We ran PBEsol on SiO2 in P6322 and found that its volume of the unit cell (12 atoms) is 192.0 Å³ and its volume per atom is 16.00 Å³.